r²SCAN gives orthorhombic Ga3La2Ge (Fmmm, #69) a unit cell volume (Z = 8) of 1128 Å³.
MACE-MPA-0 (machine-learned potential) predicts that monoclinic CuSnBaSe3 (P21/m, #11) has a conventional cell volume of 340.4 Å³, a number of atoms in the cell of 12 and a volume per atom of 28.36 Å³.
r2SCAN+D3(BJ) predicts that monoclinic PtTiSe4 (C2/m, #12) has a unit cell volume of 517.6 Å³, a number of formula units Z of 4 and a volume per atom of 21.57 Å³.
PET-OMat-S (machine-learned potential) gives tetragonal Pt2Ti5Ta (P-4m2, #115) a unit-cell volume (Z = 1) of 130.1 Å³.
r2SCAN+rVV10 gives wurtzite lithium bromide (P63mc, #186) a unit cell volume of 97.96 Å³, a number of atoms in the cell of 4 and a volume per atom of 24.49 Å³.
revTPSS gives monoclinic VCu2I5 (Cm, #8) a unit cell volume (Z = 2) of 492.8 Å³.
r2SCAN+rVV10 predicts that monoclinic CsNbBr6 (cesium hexabromoniobate(V)) (C2/c, #15) has a unit cell volume of 1038 Å³ and a number of formula units Z of 4.
r²SCAN predicts that monoclinic PuSc2Ag2S6 (C2/m, #12) has a cell volume V (Z = 2) of 486.6 Å³.
r2SCAN+rVV10 gives tetragonal InNaS2 (I-42d, #122) a unit-cell volume (Z = 4) of 410.9 Å³.
r²SCAN gives orthorhombic Zr6CuN4 (Cmcm, #63) a unit cell volume of 620.4 Å³ and a number of formula units Z of 4.
r²SCAN gives monoclinic Ga3Fe6Mn (P21/m, #11) a unit cell volume of 253.8 Å³, a number of formula units Z of 2 and a volume per atom of 12.69 Å³.
r2SCAN+rVV10 predicts that orthorhombic Ni2SrSi (Pmmn, #59) has a unit cell volume of 144.9 Å³ and a number of formula units Z of 2.